Formula & Symmetry & System & Functional & Remark & Result & expt. \\
\hline
amorphous (Nb2O5)0.222(Al2O3)0.044(TeO2)0.734 & - & - & r2SCAN+rVV10 & a learned potential made the glass & Cahill-Pohl minimum thermal conductivity at 300 K 0.66 W/(m K); high-temperature limit of the Cahill-Pohl minimum thermal conductivity 0.70 W/(m K); P-wave velocity V_P 3.58 km s⁻¹; transverse speed of sound 2.07 km s⁻¹ & - \\
NaPuH2Br8 & P-1 & - & hybrid DFT (HSE06) & - & computed electronic band gap 1.52 eV & - \\
CuSi2O5 & Pbam & - & r2SCAN+U+rVV10 & - & density ρ 3.57 g/cm3 & - \\
KInO2 & R-3m & (10-14) face & the study of adsorption in HSE06 (starting from r2SCAN's structures) & - & HSE06 adsorption energy of CO -0.61 eV & - \\
AgTeO & P1 & -3% biaxial strain in the (001) plane & DFT (r2SCAN) & without LO-TO splitting & ω_max(Γ) 666 cm-1 & - \\
MnBi & P4/mmm & - & DFT (r2SCAN) & - & largest site-resolved magnetic moment 4.35 Bohr magnetons; magnetic polarization J 0.00 T; magnitude of the spin polarization at the Fermi level 0.00 %; FM stabilisation energy against the most favourable competing order -108 meV per magnetic atom & MnBi (P63/mmc): saturation magnetisation 0.75 T (293 K); MnBi (low-temperature phase (LTP), P63/mmc): ordered moment 3.8 μB (for Mn, low temperature, approximate, neutron scattering) \\
cementite (Fe3C) & Pnma & - & r2SCAN + spin-orbit coupling & - & magnetic anisotropy energy density 0.23 MJ/m³; magnetocrystalline anisotropy (MCA) 0.019 meV per magnetic atom; anisotropy field 0.28 T; magnetic hardness parameter 0.26; theoretical maximum energy product 404 kJ/m³; spin magnetisation 2.11 T & magnetic anisotropy constant 0.45 MJ/m³ (298 K), saturation magnetisation 1.5 T \\
Ba2NdBiO6 & C2/m & - & r2SCAN (on a learned potential's structures, which DFT didn't relax again where its forces were small, with any size correction from that potential's own relaxations) & here with no correction for the supercell's size & copper interstitial migration energy along the most favorable pathway 1.31 eV & - \\
NaTlCa2Cl8 & P2/m & - & r2SCAN+rVV10 & - & heat of formation -2.05 eV/atom & - \\
Sc2ZrPt & Cmcm & - & DFT (r2SCAN) & - & per-atom electron population of the occupied Sc(3d) states 1.8; occupied Sc 3d band centre relative to E_F -1.63 eV; per-atom electron population of the occupied Zr(4d) states 3.1; occupied Zr 4d band centre relative to E_F -1.44 eV; per-atom electron population of the occupied Pt(5d) states 8.9; occupied Pt 5d band centre relative to E_F -4.08 eV & - \\
tetragonal HfSiS(001)/tetragonal InGaSb2(100) [zincblende (110)] interface & - & - & r2SCAN+rVV10 & this method failed a lab check: work of separation & interfacial work of separation 0.29 J m⁻² & - \\
LiVF4 & P2/c & - & r2SCAN+U & - & μ_V 1.50 Bohr magnetons & - \\